Crystal; Symmetry; System; Theory; Remark; Result
KAgCu2Br4; I222; -; optB88-vdW; -; orientationally averaged effective hole mass (harmonic average) 1.144 m₀
monoclinic SbAs3Se6; #11; -; GLLB-SC; -; orientationally averaged effective hole mass (harmonic average) 0.544 m₀
BeCdZn4S2TeSe3; P1; -; r2SCAN; -; "orientationally averaged effective hole mass (harmonic average) 0.347 m₀; highest phonon frequency at q = 0 for the cell used in the calculation 482.0 cm-1; ΔE_mix vs. C2 Be2Zn4S2TeSe3 and C2 Cd2Zn4S2TeSe3 -7.768 meV per atom"
PtAs2; C2/c; -; TASK; doubtful; orientationally averaged effective hole mass (harmonic average) 1.040 m₀
orthorhombic Zn2AlNSe2; #36; -; PBEsol+D3(BJ); -; orientationally averaged effective hole mass (harmonic average) 0.413 m₀
triclinic C19Cr2Fe3O19Sb2; #2; -3% strain along [010], no Poisson relaxation; LDA; doubtful; orientationally averaged effective hole mass (harmonic average) 3.889 m₀
MgPb4S4Se; C2/m; -; r2SCAN; -; orientationally averaged effective hole mass (harmonic average) 0.232 m₀
monoclinic K2HgSiS3Se; #8; -; WC; doubtful; orientationally averaged effective hole mass (harmonic average) 1.291 m₀
monoclinic C6H8N2O2; #14; P = 2 GPa; optB86b-vdW; -; orientationally averaged effective hole mass (harmonic average) 2.304 m₀
CsMgRhCl6; P312; -; BEEF-vdW; doubtful; orientationally averaged effective hole mass (harmonic average) 5.765 m₀
CH4N2Se; P-421m; -; r2SCAN+D3(BJ); doubtful; orientationally averaged effective hole mass (harmonic average) 2.182 m₀
rhombohedral HgGa4As4S; #160; +1.2% (10-10) biaxial strain; r2SCAN; -; "orientationally averaged effective hole mass (harmonic average) 0.090 m₀; energy relative to the unstrained structure 2.885 meV per atom; avg. in-plane stress (+ = tension) 1.702 GPa"